{"formula": "zinc-blende GaAs", "sg": "F-43m", "case": "Ga on As's site next to Ga on As's site", "xc": "r2SCAN", "transition level above valence band (+1/0) [eV]": -0.06, "transition level above valence band (0/-1) [eV]": 0.22, "transition level above valence band (-1/-2) [eV]": 0.42}
{"formula": "K5Y2Si4O13F", "sg": "P2_1/m", "case": "F vacancy (V_F)", "xc": "r²SCAN with HSE06 band edges", "remark": "further charges may be stable", "transition level above valence band (+1/0) [eV]": 4.16, "transition level below conduction band (+1/0) [eV]": 2.02, "transition level above valence band (0/-1) [eV]": 5.66, "transition level below conduction band (0/-1) [eV]": 0.52}
{"formula": "cerussite (PbCO3)", "case": "interstitial Li (Li_i)", "xc": "r²SCAN with HSE06 band edges", "remark": "further charges may be stable", "transition level above valence band (+1/0) [eV]": 3.85, "transition level below conduction band (+1/0) [eV]": 0.78}
{"formula": "half-Heusler TaCoSn", "sg": "F-43m", "case": "Co vacancy (V_Co)", "xc": "r²SCAN with HSE06 band edges", "transition level above valence band (+3/+2) [eV]": 0.21, "transition level below conduction band (+3/+2) [eV]": 1.32, "transition level above valence band (+2/+1) [eV]": 0.31, "transition level below conduction band (+2/+1) [eV]": 1.21, "transition level above valence band (+1/0) [eV]": 1.51, "transition level below conduction band (+1/0) [eV]": 0.02}
{"formula": "CdInSbTe", "sg": "R3m", "case": "Sb on Te's site", "xc": "r²SCAN+rVV10 with HSE06 band edges", "transition level above valence band (0/-1) [eV]": 0.03, "transition level below conduction band (0/-1) [eV]": 0.78}
{"formula": "RuSi4P4", "sg": "P1", "case": "S on P's site, site 1a at 0.16 0.02 0.32", "xc": "HSE06", "transition level above valence band (+1/-1) [eV]": 1.86, "transition level below conduction band (+1/-1) [eV]": 0.38}
{"formula": "alpha-Al2O3", "case": "Al vacancy (V_Al)", "xc": "HSE06", "transition level above valence band (-2/-3) [eV]": 2.41, "transition level below conduction band (-2/-3) [eV]": 5.69}
{"formula": "brannerite-type CdV2O6", "case": "N replacing O (N_O), crystallographic site 4i, (x, y, z) = (0.33, 0, 0.87)", "xc": "HSE06", "transition level above valence band (+3/+2) [eV]": 1.27, "transition level below conduction band (+3/+2) [eV]": 2.42}
{"formula": "chalcopyrite ZnSnN2", "sg": "I-42d", "case": "Ni replacing Sn (Ni_Sn)", "xc": "r²SCAN with HSE06 band edges", "transition level above valence band (+2/+1) [eV]": 0.24, "transition level below conduction band (+2/+1) [eV]": 0.93, "transition level above valence band (+1/0) [eV]": 0.66, "transition level below conduction band (+1/0) [eV]": 0.51, "transition level above valence band (0/-1) [eV]": 0.95, "transition level below conduction band (0/-1) [eV]": 0.22}
{"formula": "Hf3TiO8", "sg": "I-42m", "case": "Hf antisite on the Ti site (Hf_Ti)", "xc": "DD-RSH-CAM", "transition level above valence band (+2/0) [eV]": 1.43, "transition level below conduction band (+2/0) [eV]": 4.85}
{"formula": "AgCuAl2O4", "sg": "P-6m2", "case": "Al antisite on the Cu site (Al_Cu)", "xc": "DD-RSH-CAM", "remark": "further charges may be stable", "transition level above valence band (+2/+1) [eV]": 1.26, "transition level below conduction band (+2/+1) [eV]": 1.85, "transition level above valence band (+1/0) [eV]": 2.39, "transition level below conduction band (+1/0) [eV]": 0.71}
{"formula": "InGaZnO4", "sg": "P2/m", "case": "Li on Zn's site next to N on O's site, an ordered alloy", "xc": "HSE06", "remark": "Li_Zn–N_O(+4) has rearranged away from the named sites; Li_Zn–N_O(+4) may not be converged", "transition level above valence band (+4/+3) [eV]": 0.66, "transition level below conduction band (+4/+3) [eV]": 2.32}